| Crystal | Space group | Method | Result | lab value |
|---|---|---|---|---|
| Rb₂Tl₄O₇ | P-31m | DFT (r2SCAN) | distance to the convex hull 20 meV atom⁻¹; cohesive energy per atom 3.26 eV/atom; density ρ 8.16 g cm⁻³; E_form (SOC) -0.950 eV/atom | - |
| Zn₂GeSiN₄ | I-42m | DFT (r2SCAN) | distance to the convex hull 73 meV atom⁻¹; cohesive energy per atom 4.41 eV/atom; density ρ 5.57 g cm⁻³ | - |
| Ba2CaS3 | Immm | r2SCAN+rVV10 | distance to the convex hull 62 meV atom⁻¹; cohesive energy per atom 5.05 eV/atom; density ρ 3.87 g cm⁻³ | - |
| PtTe₂F | C2/m | r2SCAN+rVV10 | distance to the convex hull 94 meV atom⁻¹; cohesive energy per atom 3.91 eV/atom; density ρ 8.63 g cm⁻³; E_form (SOC) -0.887 eV/atom | - |
| C₁₇H₁₇ClIN₃O | Cc | r2SCAN+rVV10 | distance to the convex hull 277 meV atom⁻¹; cohesive energy per atom 4.82 eV/atom; density ρ 1.65 g cm⁻³; E_form (SOC) -0.053 eV/atom | - |
| Na₂SrV₃O₉ | P2₁/c | r2SCAN+U | distance to the convex hull 0.0 meV atom⁻¹; density ρ 3.55 g cm⁻³ | - |
| Fe2PdCl6 | C2/c | r2SCAN+U+rVV10 | distance to the convex hull 103 meV atom⁻¹; density ρ 3.34 g cm⁻³ | - |
| CsBaNp2O7 | P4/mmm | DFT (r2SCAN) | distance to the convex hull 90 meV atom⁻¹; cohesive energy per atom 5.91 eV/atom; density ρ 6.98 g cm⁻³; E_form (SOC) -3.106 eV/atom | - |
| C₁₃H₁₃N₄O₇P | P-1 | r2SCAN+rVV10 | distance to the convex hull 510 meV atom⁻¹; cohesive energy per atom 4.75 eV/atom; density ρ 1.68 g cm⁻³ | - |
| Cs2TlTcCl6 | Fm-3m | r2SCAN+rVV10 | distance to the convex hull 75 meV atom⁻¹; cohesive energy per atom 3.46 eV/atom; density ρ 4.20 g cm⁻³; E_form (SOC) -1.597 eV/atom | - |
| SnSO4 | Pnma | r2SCAN+rVV10 | distance to the convex hull 54 meV atom⁻¹; cohesive energy per atom 4.51 eV/atom; density ρ 4.31 g cm⁻³; E_form (SOC) -1.510 eV/atom | density 4.18 g/cm³ (293 K), formation enthalpy -887 kJ/mol, or -1.532 eV/atom (298.15 K) |
| BaCe(PO₄)₂ | C2 | DFT (r2SCAN) | distance to the convex hull 23 meV atom⁻¹; cohesive energy per atom 6.01 eV/atom; density ρ 4.55 g cm⁻³ | - |
| alpha-MnGa₂S₄ | - | DFT (r2SCAN) | distance to the convex hull 14 meV atom⁻¹; cohesive energy per atom 3.87 eV/atom; density ρ 3.65 g cm⁻³ | density 3.6 g/cm³ (α, X-ray density) |
| AgBiO2 | P21/m | r2SCAN+rVV10 | distance to the convex hull 48 meV atom⁻¹; cohesive energy per atom 3.71 eV/atom; density ρ 8.64 g cm⁻³; E_form (SOC) -0.757 eV/atom | - |
| CsClO₃ | R3m | DFT (r2SCAN) | distance to the convex hull 90 meV atom⁻¹; cohesive energy per atom 2.93 eV/atom; density ρ 3.66 g cm⁻³ | density 3.57 g/cm³ (hexagonal, 298 K) |
| Rb3Na2UF9 | P-3m1 | r2SCAN+U | distance to the convex hull 65 meV atom⁻¹; density ρ 4.35 g cm⁻³ | - |